Calculated properties

| crystal | space group | system | theory | remark | result |
|---|---|---|---|---|---|
| Mo1 S4 W1 | P3̄m1, No. 164 | Nb dopant on a W site, in the growth regime where the defect forms most readily | r²SCAN+rVV10 with HSE06 band edges | - | midgap formation energy -0.25 eV |
| As1 S2 Zn3 | Imm2, No. 44 | - | r²SCAN | - | volume per atom 20 Å³/atom |
| amorphous As30Te26S24Se20 | - | - | r²SCAN+rVV10 | a learned potential made the glass; this method failed its lab check; its conductivities tend to be low | harmonic (Allen-Feldman) thermal conductivity at 600 K 0.142 W/m·K |
| Br1 F6 Na1 | R3̄, No. 148 | - | r²SCAN | - | ⟨V_Bader⟩(Na) 8.4 Å^3; ⟨V_Bader⟩(Br) 9.0 Å^3; ⟨V_Bader⟩(F) 16.3 Å^3 |
| wurtzite aluminum nitride | - | C dopant on a N site paired with a Ca dopant on an Al site | HSE | C_N–Ca_Al(+4) may not be converged | E(+4/0) - E_VBM 0.97 eV; E_CBM - E(+4/0) 4.63 eV |
| Ca3SnSe4 | P4/mmm | - | r²SCAN and r²SCAN+rVV10 | - | highest polar LO phonon frequency 252 cm⁻¹ |
| TlTaSe3 | Pnma | - | r²SCAN shifted to the HSE06 gap + SOC | - | a-axis refractive index at 589 nm 3.80; n (E ∥ b, λ = 589 nm) 3.01; n (E ∥ c, λ = 589 nm) 4.08 |
| Gd1 P1 Pd1 | P6₃/mmc, No. 194 | - | r²SCAN | - | product of resistivity and electron mean free path along the least favourable axis 42.8 ×10⁻¹⁶ Ω m²; current spin polarisation P 44 % |
| Fe8Co | I4/mmm | - | r²SCAN+DMFT at 600 K with a fixed double counting | - | magnetic-ion share of the DMFT DOS at the gap edge where that share is smaller (0 if gapless or if a wide band sets the gap) 0.00 %; average long-lived magnetic moment of the Fe atoms from DMFT 1.84 μB |
| ThCr2Si2-type LaCo₂P₂ | - | - | r²SCAN | - | electron occupation of the 5d subshell per lanthanum atom 2.2; electron occupation of the 4f subshell per lanthanum atom 0.2; La 4f-band center vs. EF (occupied states) -1.88 eV; electron occupation of the 3d subshell per cobalt atom 8.0; Co 3d-band center vs. EF (occupied states) -2.29 eV; electron occupation of the 3p subshell per phosphorus atom 3.7 |
| AuAgZn2 | Fm-3m | - | r²SCAN | - | formation energy -0.2 eV/atom |
| LiVO(PO4) | Pnma | at 300 K | r²SCAN+U | - | frequency ω at which the normalized cumulative κL reaches 50% 85 cm⁻¹; frequency ω at which the normalized cumulative κL reaches 90% 331 cm⁻¹ |